First-principles data

We ran r²SCAN on AuGeAs [C2] and found that its hole Fröhlich polaron binding energy is 1 meV and its Fröhlich polaron binding energy E_p (electron) is 1 meV.